Ti$_{2}$Rh$_{2}$Zn$_{3}$ (C2/m) | r2SCAN | E above hull: 70 meV atom⁻¹ | E$_{coh}$: 4.07 eV atom⁻¹ | density of states at the Fermi level: 0.41 per eV per atom | Sommerfeld parameter γ from the bare DOS at E$_{F}$: 6.72 mJ/(mol K²) | density ρ: 8.01 g/cm3
NbCrAlC (P63mc) | r2SCAN | E above hull: 135 meV atom⁻¹ | E$_{coh}$: 5.58 eV atom⁻¹ | density of states at the Fermi level: 0.34 per eV per atom | Sommerfeld parameter γ from the bare DOS at E$_{F}$: 3.20 mJ/(mol K²) | density ρ: 5.76 g/cm3
LaYGe (Cm) | r2SCAN | E above hull: 98 meV atom⁻¹ | E$_{coh}$: 4.68 eV atom⁻¹ | density of states at the Fermi level: 0.34 per eV per atom | Sommerfeld parameter γ from the bare DOS at E$_{F}$: 2.40 mJ/(mol K²) | density ρ: 5.73 g/cm3
Tm6RuO12 (R-3) | r2SCAN | E above hull: 5 meV atom⁻¹ | density of states at the Fermi level: 0.17 per eV per atom | Sommerfeld parameter γ from the bare DOS at E$_{F}$: 7.6 mJ/(mol K²) | density ρ: 8.98 g/cm3 | total magnetic moment without the 4f contribution: 2 μB per formula unit
Ta$_{3}$Ru$_{5}$B$_{2}$ (P4/mbm) | r2SCAN | E above hull: 0.0 meV atom⁻¹ | E$_{coh}$: 7.36 eV atom⁻¹ | density of states at the Fermi level: 0.12 per eV per atom | Sommerfeld parameter γ from the bare DOS at E$_{F}$: 2.9 mJ/(mol K²) | density ρ: 13.44 g/cm3 | formation enthalpy with spin-orbit coupling: -0.585 eV atom⁻¹
TlCr2HfO8 (P2/c) | r2SCAN+U | E above hull: 77 meV atom⁻¹ | density of states at the Fermi level: 0.08 per eV per atom | Sommerfeld parameter γ from the bare DOS at E$_{F}$: 2.2 mJ/(mol K²) | density ρ: 4.98 g/cm3 | formation enthalpy with spin-orbit coupling: -2.126 eV atom⁻¹
IrPtAl$_{2}$ (Cmmm) | r2SCAN | E above hull: 68 meV atom⁻¹ | E$_{coh}$: 6.00 eV atom⁻¹ | density of states at the Fermi level: 0.21 per eV per atom | Sommerfeld parameter γ from the bare DOS at E$_{F}$: 2.00 mJ/(mol K²) | density ρ: 13.15 g/cm3 | formation enthalpy with spin-orbit coupling: -0.975 eV atom⁻¹
RbAuBi$_{2}$ (P2/m) | r2SCAN+rVV10 | E above hull: 21 meV atom⁻¹ | E$_{coh}$: 2.70 eV atom⁻¹ | density of states at the Fermi level: 0.22 per eV per atom | Sommerfeld parameter γ from the bare DOS at E$_{F}$: 2.04 mJ/(mol K²) | density ρ: 8.41 g/cm3 | formation enthalpy with spin-orbit coupling: -0.259 eV atom⁻¹
LaSnS (P4/nmm) | r2SCAN+rVV10 | E above hull: 18 meV atom⁻¹ | E$_{coh}$: 5.26 eV atom⁻¹ | density of states at the Fermi level: 0.47 per eV per atom | Sommerfeld parameter γ from the bare DOS at E$_{F}$: 3.36 mJ/(mol K²) | density ρ: 6.05 g/cm3 | formation enthalpy with spin-orbit coupling: -1.667 eV atom⁻¹
Pt$_{3}$Bi$_{2}$Se$_{2}$ (I2$_{1}$3) | r2SCAN | E above hull: 22 meV atom⁻¹ | E$_{coh}$: 4.15 eV atom⁻¹ | density of states at the Fermi level: 0.22 per eV per atom | Sommerfeld parameter γ from the bare DOS at E$_{F}$: 3.64 mJ/(mol K²) | density ρ: 12.09 g/cm3 | formation enthalpy with spin-orbit coupling: -0.258 eV atom⁻¹
Ca$_{3}$Ir$_{2}$Cu$_{2}$Si$_{4}$ (Immm) | r2SCAN | E above hull: 0.0 meV atom⁻¹ | E$_{coh}$: 4.99 eV atom⁻¹ | density of states at the Fermi level: 0.30 per eV per atom | Sommerfeld parameter γ from the bare DOS at E$_{F}$: 7.8 mJ/(mol K²) | density ρ: 6.16 g/cm3 | formation enthalpy with spin-orbit coupling: -0.712 eV atom⁻¹
Ca$_{2}$Au$_{3}$GaGe$_{4}$ (P$\bar{4}$m2) | r2SCAN | E above hull: 76 meV atom⁻¹ | E$_{coh}$: 3.72 eV atom⁻¹ | density of states at the Fermi level: 0.22 per eV per atom | Sommerfeld parameter γ from the bare DOS at E$_{F}$: 5.2 mJ/(mol K²) | density ρ: 8.44 g/cm3 | formation enthalpy with spin-orbit coupling: -0.458 eV atom⁻¹